First-principles data

According to PBEsol, Li3CrO3H3 (space group R3, #146) has an elastic constant C13 of 24.09 GPa, an elastic constant C33 of 60.02 GPa, an elastic constant C44 of 18.01 GPa, a Poisson's ratio (Voigt–Reuss–Hill average) of 0.279, a polycrystalline longitudinal elastic wave velocity v_l of 6.006 km s⁻¹ and a transverse acoustic velocity v_T in polycrystalline form of 3.323 km s⁻¹.
According to HSE12s, SrIn (space group R-3m, #166) (optimized from the CuPt prototype) has an elastic constant C13 of 13.80 GPa, an elastic constant C33 of 65.72 GPa, an elastic constant C44 of 19.61 GPa, a structural energy difference relative to the R-3m form of 143.5 meV atom⁻¹, a Poisson's ratio (Voigt–Reuss–Hill average) of 0.337 and a polycrystalline longitudinal elastic wave velocity v_l of 2.753 km s⁻¹.
At the PBEsol level, EuCo4P3 (space group P4/mmm, #123) (using the EuCu4P3 cell parameters) shows an elastic constant C13 of 40.28 GPa, an elastic constant C33 of 81.78 GPa, an elastic constant C44 of 66.39 GPa, a largest local magnetic moment (spin contribution) of 6.641 μB, a Poisson's ratio (Voigt–Reuss–Hill average) of 0.193 and a polycrystalline longitudinal elastic wave velocity v_l of 4.506 km s⁻¹.
According to BEEF-vdW, ZrRu2Zn (space group P4/mmm, #123) has an elastic constant C13 of 146.7 GPa, an elastic constant C33 of 227.5 GPa, an elastic constant C44 of 91.79 GPa, a Poisson's ratio (Voigt–Reuss–Hill average) of 0.326, a polycrystalline longitudinal elastic wave velocity v_l of 5.274 km s⁻¹ and a transverse acoustic velocity v_T in polycrystalline form of 2.682 km s⁻¹.
According to r2SCAN, Nb2MoCu (space group P4/mmm, #123) has an elastic constant C13 of 137.7 GPa, an elastic constant C33 of 272.9 GPa, an elastic constant C44 of 57.10 GPa, a Poisson's ratio (Voigt–Reuss–Hill average) of 0.347, a polycrystalline longitudinal elastic wave velocity v_l of 5.600 km s⁻¹ and a transverse acoustic velocity v_T in polycrystalline form of 2.708 km s⁻¹.
According to PBEsol, CaPd2Sn (space group R-3m, #166) has an elastic constant C13 of 23.32 GPa, an elastic constant C33 of 32.67 GPa, an elastic constant C44 of 24.89 GPa, a Poisson's ratio (Voigt–Reuss–Hill average) of 0.247, a polycrystalline longitudinal elastic wave velocity v_l of 3.476 km s⁻¹ and a transverse acoustic velocity v_T in polycrystalline form of 2.015 km s⁻¹.
According to PBEsol, InPO2 (space group R-3m) has an elastic constant C13 of 94.52 GPa, an elastic constant C33 of 336.2 GPa, an elastic constant C44 of 48.25 GPa, a Poisson's ratio (Voigt–Reuss–Hill average) of 0.327, a polycrystalline longitudinal elastic wave velocity v_l of 6.076 km s⁻¹ and a transverse acoustic velocity v_T in polycrystalline form of 3.081 km s⁻¹.
At the PBEsol level, CaAu2Si (space group R-3m) shows an elastic constant C13 of 53.89 GPa, an elastic constant C33 of 76.09 GPa, an elastic constant C44 of 24.75 GPa, a direction-averaged Drude plasma frequency of 6.287 eV, a ħω_p,ab of 7.424 eV and a ħω_p,c of 2.893 eV.
At the PBEsol level, MoPtNi2 (space group I-4m2, #119) shows an elastic constant C13 of 223.1 GPa, an elastic constant C33 of 400.7 GPa, an elastic constant C44 of 147.6 GPa, a direction-averaged Drude plasma frequency of 4.139 eV, a ħω_p,ab of 4.706 eV and a ħω_p,c of 2.665 eV.
At the HSE06 level, VMnZn (space group I4mm, #107) shows an elastic constant C13 of 118.3 GPa, an elastic constant C33 of 203.0 GPa, an elastic constant C44 of 113.2 GPa, a Poisson's ratio (Voigt–Reuss–Hill average) of 0.245, a polycrystalline longitudinal elastic wave velocity v_l of 6.471 km s⁻¹ and a transverse acoustic velocity v_T in polycrystalline form of 3.760 km s⁻¹.
At the PBEsol level, Rb2InBiI6 (space group R3, #146) shows an elastic constant C13 of 11.23 GPa, an elastic constant C33 of 12.78 GPa, an elastic constant C44 of 7.82 GPa, a Poisson's ratio (Voigt–Reuss–Hill average) of 0.351, a polycrystalline longitudinal elastic wave velocity v_l of 2.051 km s⁻¹ and a transverse acoustic velocity v_T in polycrystalline form of 0.982 km s⁻¹.
According to PBEsol, MgYPdAg (space group F-43m, #216) has an elastic constant C13 of 72.40 GPa, an elastic constant C33 of 114.5 GPa, an elastic constant C44 of 20.55 GPa, a ħω_p,ab of 5.984 eV, a ħω_p,c of 5.965 eV and a product of resistivity and electron mean free path in the ab plane of 9.483 10⁻¹⁶ Ω m².
According to PBEsol, MgCdZnSe3 (space group P63mc, #186) has an elastic constant C13 of 37.17 GPa, an elastic constant C33 of 93.23 GPa, an elastic constant C44 of 14.51 GPa, a Poisson's ratio (Voigt–Reuss–Hill average) of 0.353, a polycrystalline longitudinal elastic wave velocity v_l of 4.019 km s⁻¹ and a transverse acoustic velocity v_T in polycrystalline form of 1.913 km s⁻¹.
According to PBEsol, Fe2In3 (space group P-3m1, #164) has an elastic constant C13 of 42.97 GPa, an elastic constant C33 of 194.5 GPa, an elastic constant C44 of 43.45 GPa, a largest local magnetic moment (spin contribution) of 2.252 μB, a Poisson's ratio (Voigt–Reuss–Hill average) of 0.344 and a polycrystalline longitudinal elastic wave velocity v_l of 4.050 km s⁻¹.
According to PBEsol, InB5P6 (space group R3, #146) has an elastic constant C13 of 37.02 GPa, an elastic constant C33 of 343.3 GPa, an elastic constant C44 of 88.07 GPa, a Poisson's ratio (Voigt–Reuss–Hill average) of 0.190, a Vickers hardness H_V from an empirical formula of 16.21 GPa and a polycrystalline longitudinal elastic wave velocity v_l of 8.742 km s⁻¹.
According to HSE06, SrCaOTe (space group P63mc) has an elastic constant C13 of 31.38 GPa, an elastic constant C33 of 76.36 GPa, an elastic constant C44 of 24.46 GPa, a Poisson's ratio (Voigt–Reuss–Hill average) of 0.311, a polycrystalline longitudinal elastic wave velocity v_l of 4.052 km s⁻¹ and a transverse acoustic velocity v_T in polycrystalline form of 2.122 km s⁻¹.
According to r2SCAN, TaW4Co4 (space group I4/mmm, #139) (using the TaW4Mo4 cell parameters) has an elastic constant C13 of 93.81 GPa, an elastic constant C33 of 243.3 GPa, an elastic constant C44 of 82.35 GPa, a largest local magnetic moment (spin contribution) of 1.957 μB, a Poisson's ratio (Voigt–Reuss–Hill average) of 0.303 and a polycrystalline longitudinal elastic wave velocity v_l of 3.928 km s⁻¹.
According to PBEsol, MgHf2Zr (space group P4mm, #99) has an elastic constant C13 of 63.08 GPa, an elastic constant C33 of 91.56 GPa, an elastic constant C44 of 61.45 GPa, a direction-averaged Drude plasma frequency of 3.996 eV, a ħω_p,ab of 4.168 eV and a ħω_p,c of 3.627 eV.
At the PBEsol level, K2MgHfTe4 (space group I-42m, #121) shows an elastic constant C13 of 10.18 GPa, an elastic constant C33 of 58.32 GPa, an elastic constant C44 of 9.58 GPa, a Poisson's ratio (Voigt–Reuss–Hill average) of 0.271, a polycrystalline longitudinal elastic wave velocity v_l of 2.608 km s⁻¹ and a transverse acoustic velocity v_T in polycrystalline form of 1.462 km s⁻¹.
According to WC, InPO4 (space group I-4, #82) has an elastic constant C13 of 19.03 GPa, an elastic constant C33 of 28.21 GPa, an elastic constant C44 of 7.65 GPa, a Poisson's ratio (Voigt–Reuss–Hill average) of 0.351, a polycrystalline longitudinal elastic wave velocity v_l of 2.766 km s⁻¹ and a transverse acoustic velocity v_T in polycrystalline form of 1.327 km s⁻¹.